| Crystal | Symmetry | Case | Method | Result |
|---|---|---|---|---|
| Mg3CdSe4 | P-43m | Cu on Mg's site | the study of a defect (r2SCAN+rVV10, against HSE06's band edges) | defect formation energy for a midgap Fermi level, minimized over the allowed atomic chemical potentials 0.73 eV |
| chalcopyrite CuGaTe2 | I-42d | interstitial H | the study of a defect (r2SCAN, against HSE06's band edges) | defect formation energy for a midgap Fermi level, minimized over the allowed atomic chemical potentials 2.00 eV |
| Nd2MoTe4O14 | P-1 | Sb on Te's site | the study of a defect (r2SCAN, against HSE06's band edges) | defect formation energy for a midgap Fermi level, minimized over the allowed atomic chemical potentials 0.64 eV |
| WONH | P3m1 | H vacancy | the study of a defect (r2SCAN+rVV10, against HSE06's band edges) | defect formation energy for a midgap Fermi level, minimized over the allowed atomic chemical potentials 0.65 eV |
| Lu2SeS2 | C2/c | Lu vacancy | the study of a defect (r2SCAN+rVV10, against HSE06's band edges, with one trapped carrier's self-interaction removed) | defect formation energy for a midgap Fermi level, minimized over the allowed atomic chemical potentials 1.42 eV |
| o-Zr<sub>3</sub>N<sub>4</sub> | - | Sc<sub>Zr</sub> defect | the study of a defect (r2SCAN, against HSE06's band edges) | defect formation energy for a midgap Fermi level, minimized over the allowed atomic chemical potentials 1.20 eV |
| La<sub>3</sub>BiO<sub>6</sub> | No. 148 | Fe<sub>i</sub> defect | the study of a defect (r2SCAN, against HSE06's band edges) | defect formation energy for a midgap Fermi level, minimized over the allowed atomic chemical potentials 3.55 eV; formation energy of the interstitial with the Fermi level at midgap, referenced to the pure element 2.29 eV |
| Sr3Te2Br2 | R-3m | Rb on Sr's site | the study of a defect (r2SCAN+rVV10, against HSE06's band edges, with one trapped carrier's self-interaction removed) | defect formation energy for a midgap Fermi level, minimized over the allowed atomic chemical potentials 0.38 eV |
| AgCuAl2S4 | I-4 | interstitial H | the study of a defect (r2SCAN, against HSE06's band edges) | defect formation energy for a midgap Fermi level, minimized over the allowed atomic chemical potentials 2.00 eV |
| ordered InAs<sub>0.75</sub>P<sub>0.25</sub> | No. 25 | H<sub>i</sub> defect | the study of a defect (r2SCAN+rVV10, against HSE06's band edges) | defect formation energy for a midgap Fermi level, minimized over the allowed atomic chemical potentials 1.38 eV |
| CaSiN<sub>2</sub> | No. 61 | B<sub>Si</sub> defect | the study of a defect (r2SCAN, against HSE06's band edges, with one trapped carrier's self-interaction removed) | defect formation energy for a midgap Fermi level, minimized over the allowed atomic chemical potentials 1.86 eV |